Computed values

formula, space group, functional, result
triclinic MnPt2AsF3, P-1, r²SCAN+rVV10, density 8.46 g/cm³
orthorhombic ordered MgSn0.6Ge0.4P2, Pna2_1, r2SCAN meta-GGA, density 3.25 g/cm³; energy above competing phases 6 meV/atom; cohesive energy 3.40 eV/atom